DFT results

cubic ordered In₀.₇₅Ga₀.₂₅N (#215) | DFT-r2SCAN | formation enthalpy: -0.19 eV/atom
orthorhombic GdNiC₂ (#38) | DFT (LDA) | volumetric mass density: 8.46 g cm⁻³ | electronic DOS g(EF): 0.36 per eV per atom
vacancy-ordered double perovskite K2PdCl6 (Fm-3m), gap: HSE06 | the Bethe-Salpeter equation (on r2SCAN's bands, from HSE06's gap) | first optically allowed excitonic transition energy (using the HSE06 bandgap): 1.93 eV
tetragonal CsCoFeO₄ (#82) | r2SCAN+rVV10 | highest magnetic moment on any atom: 3.73 Bohr magnetons | μ_0M_s: 0.84 T
cubic RbAg₃Cl₄ (#221) | DFT-PBEsol | cell volume per atom: 23.4 A^3/atom
tetragonal NaW₂O₆ (#123) | r2SCAN+U | volumetric mass density: 7.14 g cm⁻³ | E_compound − E_competing phases: -2 meV per atom | electronic DOS g(EF): 0.12 per eV per atom
tetragonal BaCu₂O₂ (#141) | DFT-HSE06 | calculated smallest direct gap: 2.58 eV
tetragonal ordered NiSe₀.₅Te₀.₅ (#99), ultrathin sheet, 3-layer | DFT (LDA) | cleavage energy Ecl: 0.64 J m⁻²
Rb2Ni3Se4 (Fmmm) | DFT-r2SCAN | ε∞: 7.22
KLaBi2O6 (R3) | DFT-r2SCAN | ε∞: 7.31 | lowest zone-centre optical mode frequency: 109 cm^-1 | top of the phonon spectrum at Γ with the LO–TO correction applied: 542 cm^-1 | mean polar phonon frequency: 173 cm^-1
DyNi2B6 (Immm), no spin | DFT-PBE | volumetric mass density: 7.02 g cm⁻³ | electronic DOS g(EF): 0.30 per eV per atom
rhombohedral Li₄Fe₃F₁₂ (#148) | r2SCAN+U (remark: the magnetic order is undecided) | highest magnetic moment on any atom: 4.08 Bohr magnetons | μ_0M_s: 0.00 T | lowest energy among non-FM spin configurations, referenced to FM: -32 meV per magnetic atom